First-principles data

Task: estimate the r²SCAN result for tetragonal Nd2MgGe2 (P4/mbm).
Answer: plasma energy ħω_p 2.48 eV, v_F,rms 4.16 ×10⁵ m/s, ρ·λ 35.5 ×10⁻¹⁶ Ω m², lowest plasma frequency ω_p 2.21 eV, ħω_p (max) 2.94 eV and ρλ along the most favorable axis 26.1 ×10⁻¹⁶ Ω m²

Q: What does r²SCAN give for orthorhombic BaNi2S3 (Cmcm)?
A: The theoretical min. direct gap is 0.13 eV.

Q: What does vdW-DF3-opt2 give for monazite-type CePO4?
A: The site-resolved spin magnetic moment of Ce is 0.94 Bohr magnetons.

Task: estimate the r²SCAN result for orthorhombic Mg14AlSn (Amm2).
Answer: main component V_zz of the EFG tensor at Al 1.43 ×10²¹ V/m², electric field gradient asymmetry η at the aluminum nucleus 0.10, magnitude of the Al quadrupole coupling constant 5.07 MHz, highest Al NQR frequency 1.52 MHz, main component V_zz of the EFG tensor at Sn 2.66 ×10²¹ V/m² and electric field gradient asymmetry η at the tin nucleus 0.93

Task: estimate the r²SCAN result for the tetragonal MgCoGe(001) surface (P4/nmm) (Mg termination above Ge).
Answer: E_surf 0.88 J m⁻²

Task: estimate the r²SCAN result for NaNbS6 (Cc).
Answer: dominant Raman mode frequency 309 cm-1, percentage contribution of the strongest mode to the total integrated Raman intensity 10, scattering efficiency of the strongest Raman line 720 ×10⁻⁹ per cm per sr, total Raman efficiency S_tot 7200 ×10⁻⁹ per cm per sr and mean optical dielectric constant 5.87

Q: What does PET-OMAD-S (machine-learned potential) give for tetragonal Cr4Ru (I4/m) (+2% biaxial strain in the (001) plane, other dimensions held) (remark: without LO-TO splitting)?
A: The highest phonon wavenumber at q = 0 (without LO–TO splitting) is 281 cm-1.

Q: What does r2SCAN+rVV10 give for CdZn2Se3 (Imm2)?
A: The cell volume per atom is 24.2 Å³ per atom.

Task: estimate the r²SCAN result for orthorhombic SrHfF6 (Cmme).
Answer: electron effective mass along a 6.2 m0, effective electron mass in the b direction 7.0 m0 and c-axis electron effective mass 38 m0

Q: What does r²SCAN give for hexagonal MnSn (P6/mmm)?
A: The bare intraband plasma frequency ħω_p is 2.49 eV, the position of the lowest plasmon resonance is 15.20 eV, the quasi-static Q_LSPR (−ε_1/ε_2) at 633 nm is 0.04, the solar absorptance at zero transmittance is 42 %, the fraction of daylight transmitted by a 10-nm-thick film is 24 % and the absorptive part ε_2 of the interband dielectric function averaged from 800 to 2500 nm is 41.

Task: estimate the PBEsol+SOC result for tetragonal Np2Rh2Sn (P4/mbm) (+3% uniaxial strain along [001]).
Answer: density of states within about 0.2 eV of the Fermi energy 2.300 states/eV per atom, maximum local spin moment 2.823 Bohr magnetons and maximum on-site orbital magnetic moment (absolute value) 2.758 Bohr magnetons

Q: What does r²SCAN give for AgBi4F13 (I-4)?
A: The ε_s is 30.9.

Q: What does r²SCAN give for rhombohedral La4AgGa2 (R-3m)?
A: The shortest La–Ga bond length is 3.14 angstrom and the shortest La–Ag bond length is 3.27 angstrom.

Task: estimate the r²SCAN result for rhombohedral Nb2Ni3Si (R-3m).
Answer: saturation magnetisation μ_0M_s 0.42 T and Fermi-level spin polarization 7 %

Task: estimate the r2SCAN+U result for Sr2FeNbO6 (I4/m).
Answer: valence-band hole effective mass within the ab plane 2.2 m0 and hole effective mass along c 4.4 m0

Task: estimate the DD-RSH-CAM result for the point defect W(Nb) in monoclinic LaNbO4.
Answer: (+/0) charge transition level above the VBM 4.64 eV, donor ionization energy (+/0) 1.94 eV, acceptor ionization energy (0/-) 6.46 eV and (0/-) charge transition level below the CBM 0.13 eV